Computed values

With r2SCAN+U, we obtain for Ag2NiGaF7 weberite(001) (F termination above 2 F, from the bulk band edges) a surface ionization potential of 6.8 eV.

Calculations on hexagonal La3Co3Sb (space group P63/m) with r²SCAN yield a N(E) within ~0.4 eV of E_F of 0.954 states/eV per atom, a spin polarization near E_F of -44.51 % and a maximum atom-resolved spin moment of 1.675 μB.

Calculations on rhombohedral Y3Ni2Ir7 (space group R-3m) with r²SCAN yield a volume-normalised absorption cross-section of a small spherical particle in water over 400–700 nm of 11 μm²/μm³ and a volume-normalised absorption cross-section of a small spherical particle in water over 700–1350 nm of 3.1 μm²/μm³.

With r²SCAN, we obtain for tetragonal BaAu2O4 (space group I41/a) a mean onsite force constant of the barium atoms of 96 N/m, a mean onsite force constant of the gold atoms of 454 N/m and a mean onsite force constant of the oxygen atoms of 212 N/m.

With r2SCAN with HSE06 band edges, we obtain for interstitial hydrogen in monoclinic Sr2RhSbO6 (space group P21/c) (at the defect's most favorable μ limit) an E_f(q = +1, E_F = E_VBM) of 0.04 eV and an E_f(q = 0, E_F = E_VBM) of 1.97 eV.

With r²SCAN, we obtain for orthorhombic NbVNi (space group Imma) an EFG tensor eigenvalue V_zz for Nb of 0.62 ×10²¹ V/m², an EFG asymmetry (Nb) of 0.13, a modulus of the niobium nuclear quadrupole coupling e²Qq/h of 4.82 MHz, a highest nuclear quadrupole resonance frequency of niobium of 0.802 MHz, an EFG tensor eigenvalue V_zz for V of 1.88 ×10²¹ V/m² and an EFG asymmetry (V) of 0.68.

With r²SCAN, we obtain for tetragonal Ti3TaRu4 (space group I4/mmm) an electronic density of states N(E_F) with SO coupling of 0.30 per eV per atom and a cohesion energy calculated with SO coupling of 6.48 eV/atom.

Calculations on orthorhombic Nb7C2 (space group Pmn21) with r²SCAN yield a cell volume per atom of 15 Å^3/atom.

Calculations on interstitial hydrogen in orthorhombic Sr2MgAs2 (space group Cmc21) (at the defect's most favorable μ limit) with r2SCAN+rVV10 with HSE06 band edges yield a formation energy with the Fermi level at midgap of 1.25 eV.

With r²SCAN, we obtain for tetragonal Sr2CoO2Br2 (space group I4/mmm) an antiferromagnetic-to-paramagnetic transition temperature of 163 K, a MFA critical temperature T_c of 359 K, a Weiss constant θ of -306 K, a spin wave (SW) bandwidth W_SW of 69 meV and a maximum magnon velocity of 30 km/s.

Calculations on Ta5Ge (space group Cmmm) with r²SCAN yield an ε′(633 nm) of 0.44 and an ε″(633 nm) of 28.

Calculations on hexagonal Ca3Bi2Sb (space group P63/mcm) with r2SCAN+rVV10 yield a number of electrons in occupied 5p states per Sb atom of 4.5 and an occupied Sb 5p band centre relative to E_F of -1.84 eV.

With r²SCAN, we obtain for cubic BiRhTe (space group P213) a static relative permittivity of 41.

With HSE, we obtain for Na6AgF12 (space group R-3) a calculated smallest valence-to-conduction band separation at the same k-point of 3.17 eV.

Calculations on trigonal LaMg5P4 (space group P-3m1) with r²SCAN yield an ε′(633 nm) of 7.9 and an ε″(633 nm) of 1.4.

With r2SCAN+rVV10, we obtain for monoclinic BaLaGaSe4 (space group P21/m) a distance to the convex hull of 15 meV per atom, an atomisation energy per atom of 4.71 eV/atom and a ρ_calc of 5.46 g/cm³.